DFT results

- monoclinic NbTeBr$_3$ [P2/c, no. 13], $\mathrm{v_{Br}}^{×}$ center (site 1 of 3), 40-atom cell: DFT-r2SCAN total spin magnetic moment of the cell 1 μB, maximum site-projected spin moment 0.637 μB
- stannite HgCu$_2$GeS$_4$ [I$\bar{4}$2m, no. 121], $\mathrm{Fe_{Ge}}$ center, 1 in 4: PBEsol+SOC (remark: doubtful: the moment doesn't fit the electron count, so bands are partly filled on this k-mesh) total spin magnetic moment of the cell 3.742 μB, maximum site-projected spin moment 3.086 μB, maximum on-site orbital magnetic moment (absolute value) 0.035 μB
- thortveitite (Sc$_2$Si$_2$O$_7$), $\mathrm{Pd_{Sc}}$ center, 16.7% Pd: r²SCAN+rVV10 total spin magnetic moment of the cell 1 μB, maximum site-projected spin moment 0.646 μB
- monoclinic Ba$_2$GeSe$_4$ [P2$_1$/m, no. 11], $\mathrm{P_{Se}}$ center (site 2 of 3), 1 in 16: DFT-PBEsol total spin magnetic moment of the cell 1 μB, maximum site-projected spin moment 0.233 μB
- orthorhombic ReCs$_3$O$_4$ [Imm2, no. 44], $\mathrm{As_{O}}$ center (5-fold site), 25% As: WC total spin magnetic moment of the cell 1 μB, maximum site-projected spin moment 0.544 μB
- Y2ZnO4 [C2/m], Ti substituting for Y (site 2 of 2), 1 in 8: DFT-r2SCAN total spin magnetic moment of the cell 1 μB, maximum site-projected spin moment 0.070 μB
- NbS2H, P substituting for S in a sheet, 1 in 18: DFT-r2SCAN total spin magnetic moment of the cell 1 μB, maximum site-projected spin moment 0.292 μB
- hexagonal AuCuO$_2$ [P6$_3$/mmc, no. 194], $\mathrm{N_{O}}$ center, 1 in 16: HISS total spin magnetic moment of the cell 14.54 μB, maximum site-projected spin moment 1.068 μB
- CaSnO3 [R-3], Ga substituting for Sn, 25% Ga: PBEsol+D3 total spin magnetic moment of the cell 1 μB, maximum site-projected spin moment 0.164 μB
- orthorhombic CaCsI$_3$ [Cmcm, no. 63], $\mathrm{Te_{I}}$ center (5-fold site), 1 in 18: DFT-r2SCAN total spin magnetic moment of the cell 1 μB, maximum site-projected spin moment 0.644 μB
- β-GaSe, $\mathrm{Nb_{Ga}}$ center, 1 in 16: r²SCAN+D3(BJ) total spin magnetic moment of the cell 2 μB, maximum site-projected spin moment 1.347 μB
- tetragonal Sn$_2$Pt$_9$Co [P4/mmm, no. 123], $\mathrm{Co_{Sn}}^{×}$ center, 24-atom cell: DFT-r2SCAN (remark: not the ground state; doubtful) total spin magnetic moment of the cell 10.79 μB